{"formula": "CsCuThSe3", "sg": "Cmcm, no. 63", "xc": "r²SCAN+rVV10", "field gradient Vzz (Cs) [×10²¹ V/m²]": 4.78, "field gradient's asymmetry (Cs)": 0.95, "quadrupole coupling size (Cs) [MHz]": 0.397, "highest NQR line (Cs) [MHz]": 0.077, "field gradient Vzz (Cu) [×10²¹ V/m²]": 0.34, "field gradient's asymmetry (Cu)": 0.32}
{"formula": "Ge8SSe2Te5", "sg": "Pm", "xc": "HSE06", "computed widest gap near the Fermi level [eV]": 0.593, "computed gap between filled and empty levels [eV]": 0.593}